formula & symmetry & system & theory & remark & result \\
\hline
RbInS$_{2}$ & I$\bar{4}$m2, #119 & fixed KInS$_{2}$ cell & r2SCAN & - & calculated band gap 2.27 eV \\
calcium manganese pyrophosphate & P$\bar{1}$, #2 & - & r²SCAN+U & - & mean Bader basin volume (Ca) 12.3 Å³; mean Bader basin volume (Mn) 10.3 Å³; mean Bader basin volume (P) 2.8 Å³; mean Bader basin volume (O) 14.6 Å³ \\
Mg$_{2}$Ga$_{5}$ & I4/mmm, #139 & - & r2SCAN & - & mean Bader charge (Mg) 1.58 e; mean Bader charge (Ga) -0.63 e \\
(110) La$_{21}$Mn$_{8}$Sn$_{7}$C$_{12}$ surface & Fm$\bar{3}$m, #225 & 2 Sn termination above 2 La and 5 La & r2SCAN & - & moment within spheres of topmost atoms (Mn) 2.83 μB \\
Mg$_{4}$CuSe$_{5}$ & Immm, #71 & - & PBEsol & - & volume 19.4 Å³/atom \\
uranyl metaborate & C2/c, #15 & n-type conduction & HSE06 + SOC & The electrons are so heavy that they may hop rather than move in bands, which the calculation assumes & highest power factor over relaxation time (300 K) 1.6 ×10¹⁰ W/(m K² s); highest power factor over relaxation time (600 K) 1.8 ×10¹⁰ W/(m K² s); highest power factor over relaxation time (900 K) 1.6 ×10¹⁰ W/(m K² s) \\
Tb$_{2}$Ti$_{2}$O$_{5}$S$_{2}$ & I4/mmm, #139 & point defect N$_{O}$, 8g site at (0, 0.5, 0.1) & DD-RSH-CAM & further charges may be stable; 4f levels left out & transition level above valence band (0/-1) 0.25 eV; transition level below conduction band (0/-1) 2.37 eV \\
Hf$_{2}$N$_{2}$S & Immm, #71 & under uniaxial strain of -3.6% in the [010] direction, other dimensions fixed & PBEsol & - & uniaxial stress, positive in tension -11.35 GPa \\
triclinic UP2O7 & P1, #1 & - & r²SCAN+U & - & shear modulus 19.1 GPa; Young's modulus 49.9 GPa; Poisson ratio 0.31; density 4.09 g/cm³; hydrostatic bulk modulus 40.3 GPa; universal anisotropy index 1.6 \\
Sr$_{2}$Pd$_{3}$InGa$_{4}$ & P$\bar{4}$m2, #115 & - & r2SCAN & - & volume 20.9 Å³/atom \\
Ge2Sb3O10 & C2/m & - & PBEsol & doubtful: the average over energy may be far from the value at the Fermi level itself, and can even change the other way & density of states within about 0.4 eV of the Fermi level 0.195 states/eV per atom \\
CoCu$_{2}$Al$_{3}$ & P4/mmm, #123 & - & r2SCAN & - & elastic constant (C11) 217 GPa; elastic constant (C12) 120 GPa; elastic constant (C13) 119 GPa; elastic constant (C33) 201 GPa; elastic constant (C44) 125 GPa; elastic constant (C66) 127 GPa \\
CsAgFeCl6 & C2 & - & r²SCAN+U+rVV10 shifted to the HSE06 gap & - & refractive index at 589 nm (at 37° from a) 1.66; refractive index at 589 nm (at 41° from c) 2.07; refractive index at 589 nm (at 9° from b) 2.31 \\
Ga$_{3}$Sn$_{2}$ & R$\bar{3}$m, #166 & - & r2SCAN & - & unscreened plasma energy of free electrons 9.93 eV; lowest plasmon 13.65 eV; plasmonic quality −ε1/ε2 at 633 nm 2.3; sunlight absorbed by an opaque piece 11 %; daylight through a 10 nm film 12 %; width of hyperbolic range 0.00 eV \\
Pd$_{6}$Pt$_{5}$Sn & Cmmm, #65 & - & r2SCAN & - & reflectance (450 nm) 63 %; reflectance (550 nm) 68 %; reflectance (633 nm) 71 %; reflectance (650 nm) 72 % \\
Sn$_{7}$Se$_{5}$Te$_{2}$ & R$\bar{3}$m, #166 & +1.12% shear, axes [0001] and [1$\bar{1}$00] & MACE-MPA-0 (machine-learned potential) & - & energy relative to the unstrained cell 0.381 meV/atom; shear stress 0.376 GPa \\